First-principles data

According to DFT-LDA, Au2CdZn (P4/mmm) has a conventional cell volume of 65.32 Å³ and a number of formula units Z of 1.

According to MACE-MPA-0 (machine-learned potential), ε-iron monosilicide (P2_13, No. 198) has a conventional cell volume (8 atoms) of 85.96 Å³ and a volume per atom of 10.74 Å³.

According to r2SCAN meta-GGA, Rb2K2Sr3CaBi4 (Fmm2, No. 42) has a conventional cell volume of 2208 Å³ and a number of formula units Z of 4.

According to GGA-PBEsol, NbB4 (Immm, No. 71) has a conventional cell volume (10 atoms) of 89.63 Å³.

According to GGA-PBE, Zn4InScO7 (P6_3/mmc, No. 194) has a conventional cell volume of 334.3 Å³ and a number of formula units Z of 2.

According to r2SCAN+rVV10, FeBSe3 (P-1, No. 2) has a conventional cell volume (40 atoms) of 1009 Å³.

According to HSE06+D3(BJ), Y2In2Se3S3 (Cm, No. 8) has a conventional cell volume of 517.7 Å³ and a number of formula units Z of 2.

According to GGA-PBEsol, MnFePt6 (P4/mmm, No. 123) has a conventional cell volume of 116.0 Å³ and a number of formula units Z of 1.

According to GGA-PBEsol, germanium dioxide (GeO2) (C2/c, No. 15) has a conventional cell volume (Z = 16) of 633.3 Å³ and a volume per atom of 13.19 Å³.

At the r2SCAN meta-GGA level, K2ZrAs2O6 (P-3m1) shows a conventional cell volume of 194.9 Å³ and a number of formula units Z of 1.

At the r2SCAN meta-GGA level, Ca2Pt2ZnSn3 (Cm) shows a conventional cell volume of 348.0 Å³, a number of formula units Z of 2 and a volume per atom of 21.75 Å³.

According to PET-OMat-S+D3(BJ) (machine-learned potential), Mg2Ge2P3Sb (C2, No. 5) has a conventional cell volume of 379.0 Å³ and a number of formula units Z of 2.

According to MS-PBEl, Ti3Rh (Pm-3n, No. 223) has a conventional cell volume (8 atoms) of 125.9 Å³.

At the r2SCAN+rVV10 level, NaLiSc2Te4 (R3m) shows a conventional cell volume (hexagonal axes, 24 atoms) of 649.4 Å³.

According to r2SCAN meta-GGA, Pb(HF)(AsF6)2 (P2_1/c, No. 14) has a conventional cell volume of 1042 Å³ and a number of atoms in the cell of 68.

According to GGA-PBEsol, In4PN2Sb (Pm) has a conventional cell volume of 170.7 Å³, a number of formula units Z of 1 and a volume per atom of 21.33 Å³.

According to r2SCAN meta-GGA, V4C2N (R-3m, No. 166) has a conventional cell volume (hexagonal axes) of 203.1 Å³ and a number of atoms in the cell of 21.

At the GGA-PBEsol level, CaMg7O8 (Fm-3m, No. 225) shows a conventional cell volume (64 atoms) of 635.5 Å³ and a volume per atom of 9.930 Å³.

According to r2SCAN meta-GGA, Fe2CoAl (Immm, No. 71) has a conventional cell volume (Z = 2) of 94.64 Å³.

According to PET-OMat-S (machine-learned potential), URu3B2 (P6/mmm, No. 191) has a conventional cell volume (6 atoms) of 77.75 Å³ and a volume per atom of 12.96 Å³.

According to r2SCAN meta-GGA, LiLaHfTiO6 (F-43m, No. 216) has a conventional cell volume (40 atoms) of 499.0 Å³ and a volume per atom of 12.47 Å³.

According to GGA-PBE, BeAl2O4 (Pnma) has a conventional cell volume (Z = 4) of 234.6 Å³ and a volume per atom of 8.380 Å³.

At the MACE-MPA-0 (machine-learned potential) level, Sn2Hg4Se3Te3 (Cm, No. 8) shows a conventional cell volume of 690.8 Å³, a number of formula units Z of 2 and a volume per atom of 28.78 Å³.

According to PET-OMat-S (machine-learned potential), cubic magnesium stannide has a conventional cell volume (Z = 4) of 315.2 Å³.

At the PET-MAD-S 1.6 (machine-learned potential) level, Rb3SiH7 (P4/mbm, No. 127) shows a conventional cell volume (22 atoms) of 347.4 Å³ and a volume per atom of 15.79 Å³.

At the rev-vdW-DF2 level, WSnS2Se2 (P-3m1, No. 164) shows a conventional cell volume of 130.5 Å³, a number of formula units Z of 1 and a volume per atom of 21.75 Å³.

According to r2SCAN meta-GGA, SbInF6 (R-3, No. 148) has a conventional cell volume (hexagonal axes) of 383.0 Å³ and a number of formula units Z of 3.

At the r2SCAN+rVV10 level, CaBr2·H2O (Pnma, No. 62) shows a conventional cell volume of 407.8 Å³ and a number of atoms in the cell of 24.

According to r2SCAN+D3(BJ), Te5Se3O18 (R3) has a conventional cell volume (hexagonal axes, 78 atoms) of 1053 Å³.

According to HSE06 hybrid DFT, La2CuTiO6 (Pca2_1, No. 29) has a conventional cell volume (40 atoms) of 517.2 Å³.

According to r2SCAN meta-GGA, In4Sb3P (P-43m) has a conventional cell volume of 261.2 Å³ and a number of formula units Z of 1.

At the r2SCAN meta-GGA level, ZrTi5Ga2O2 (Amm2, No. 38) shows a conventional cell volume of 280.2 Å³ and a number of atoms in the cell of 20.